Calculated properties

| compound | symmetry | method | remark | result |
|---|---|---|---|---|
| patronite VS4 | C2/c | r²SCAN+rVV10 | - | highest phonon frequency ω_max 573 cm-1; mean phonon frequency 270 cm-1; Debye temperature from the first moment of the phonon density of states 518 K; largest frequency gap in the phonon band structure 140 cm-1; zero-point energy 50.2 meV atom⁻¹; isochoric specific heat capacity (298 K) 0.591 J/(g K) |
| lead gallium oxide PbGa2O4 | Ama2 | DFT-r2SCAN | - | highest phonon frequency ω_max 806 cm-1; ωLO,max at Γ 794 cm-1; mean phonon frequency 333 cm-1; Debye temperature from the first moment of the phonon density of states 639 K; largest frequency gap in the phonon band structure 56 cm-1; zero-point energy 62.0 meV atom⁻¹ |
| thallium neodymium sulfide TlNdS2 | R-3m | r²SCAN+rVV10 | - | highest phonon frequency ω_max 279 cm-1; ωLO,max at Γ 279 cm-1; mean phonon frequency 140 cm-1; Debye temperature from the first moment of the phonon density of states 268 K; largest frequency gap in the phonon band structure 27 cm-1; zero-point energy 26.0 meV atom⁻¹ |
| Cs2SiF6 | Fm-3m | DFT-r2SCAN | - | highest phonon frequency ω_max 773 cm-1; ωLO,max at Γ 773 cm-1; mean phonon frequency 298 cm-1; Debye temperature from the first moment of the phonon density of states 572 K; largest frequency gap in the phonon band structure 154 cm-1; zero-point energy 55.5 meV atom⁻¹ |
| BaSr2Sb2 | P-3m1 | r²SCAN+rVV10 | - | highest phonon frequency ω_max 162 cm-1; ωLO,max at Γ 162 cm-1; mean phonon frequency 92 cm-1; Debye temperature from the first moment of the phonon density of states 176 K; largest frequency gap in the phonon band structure 0 cm-1; zero-point energy 17.0 meV atom⁻¹ |
| RbEu(SO4)2 | C2/c | DFT-r2SCAN | - | highest phonon frequency ω_max 1211 cm-1; ωLO,max at Γ 1211 cm-1; mean phonon frequency 463 cm-1; Debye temperature from the first moment of the phonon density of states 889 K; largest frequency gap in the phonon band structure 328 cm-1; zero-point energy 86.2 meV atom⁻¹ |
| intermetallic MnPt4 | I4/m | DFT-r2SCAN | - | highest phonon frequency ω_max 204 cm-1; mean phonon frequency 126 cm-1; Debye temperature from the first moment of the phonon density of states 242 K; largest frequency gap in the phonon band structure 0 cm-1; zero-point energy 23.5 meV atom⁻¹; isochoric specific heat capacity (298 K) 0.144 J/(g K) |
| strontium bismuth telluride Sr2Bi2Te5 | P-3m1 | r²SCAN+rVV10 | - | highest phonon frequency ω_max 174 cm-1; ωLO,max at Γ 174 cm-1; mean phonon frequency 90 cm-1; Debye temperature from the first moment of the phonon density of states 172 K; largest frequency gap in the phonon band structure 0 cm-1; zero-point energy 16.7 meV atom⁻¹ |
| barium manganese bismuth oxide Ba2Mn2Bi2O | P63/mmc | r²SCAN+rVV10 | may be too low, without LO-TO splitting | highest phonon frequency ω_max 624 cm-1 |
| calcium magnesium selenide CaMg5Se6 | C2/m | DFT-r2SCAN | - | highest phonon frequency ω_max 322 cm-1; ωLO,max at Γ 322 cm-1; mean phonon frequency 162 cm-1; Debye temperature from the first moment of the phonon density of states 311 K; largest frequency gap in the phonon band structure 0 cm-1; zero-point energy 30.2 meV atom⁻¹ |
| Ba2VS3F2 | Pnma | DFT-r2SCAN | - | highest phonon frequency ω_max 526 cm-1; mean phonon frequency 193 cm-1; Debye temperature from the first moment of the phonon density of states 371 K; largest frequency gap in the phonon band structure 33 cm-1; zero-point energy 36.0 meV atom⁻¹; isochoric specific heat capacity (298 K) 0.397 J/(g K) |
| copper chromium selenide CuCr5Se8 | F-43m | DFT-r2SCAN | - | highest phonon frequency ω_max 274 cm-1; mean phonon frequency 170 cm-1; Debye temperature from the first moment of the phonon density of states 326 K; largest frequency gap in the phonon band structure 12 cm-1; zero-point energy 31.6 meV atom⁻¹; isochoric specific heat capacity (298 K) 0.343 J/(g K) |